According to HSE06 hybrid DFT, a (100)-oriented surface of ZrTi2Nb6 (space group C2/m) (9.6 Å thick film) has a theoretical Eg of 0.00 eV.

According to r2SCAN meta-GGA, Li2PtP (space group R3m) has a CIELAB lightness of 75, an a* of 3, a color parameter b* of 13 and a C* (CIELAB color) of 14.

According to r²SCAN+rVV10, AuVO4 (space group Cc) has a stiffness matrix element C44 of 14.4 GPa, a stiffness matrix element C55 of 13.1 GPa, a stiffness matrix element C66 of 4.6 GPa, a stiffness matrix element C15 of -10.7 GPa, a stiffness matrix element C25 of 1.9 GPa and a stiffness matrix element C35 of -1.5 GPa.

At the r²SCAN with HSE06 band edges level, Mg on In's site in InGa3N4 (space group P3m1) (remark: further charges may be stable) shows an acceptor level (0/-) above Ev of 0.37 eV and an acceptor level (0/-) below Ec of 1.49 eV.

At the HSE06+D3(BJ) level, Cu2VTe3S (space group Cm) shows a theoretical Eg of 0.00 eV.

At the r²SCAN+rVV10 level, RbKZn2BiAs (space group P3m1) shows a heat of formation of -0.42 eV atom⁻¹.

At the r2SCAN meta-GGA level, TiTa2Ru5B2 (space group P4/mbm) shows a CIELAB lightness of 80, an a* of -1, a color parameter b* of -1 and a C* (CIELAB color) of 2.

According to r²SCAN+rVV10, RbSm2CuSe4 (space group Cmcm) (T = 300 K) has a phonon frequency at 50% of cumulative κ_lat (grain size 100 nm) of 43 cm-1 and a phonon frequency at 90% of cumulative κ_lat (grain size 100 nm) of 97 cm-1.